According to rVV10, a two-dimensional (2D) nanosheet of orthorhombic MoSeTe in Pnma (1 ML) has a cleavage energy of 0.43 J/m2.
At the r²SCAN level, Tl2Ba(SeO4)2 in R-3m shows a density of 6.24 g/cm³ and a cohesive energy of 3.97 eV/atom.
Experimentally, SiO2 (quartz, P3121) has a band gap of 9.0 eV (approximate). At the HSE06@PBE level, tetragonal silicon(IV) oxide (SiO<sub>2</sub>) in I4<sub>1</sub>/amd shows a calculated band gap of 7.84 eV.
At the HSE06 level, trigonal Ge<sub>2</sub>PoO<sub>6</sub> in P-31m shows a formation energy of -1.44 eV/atom.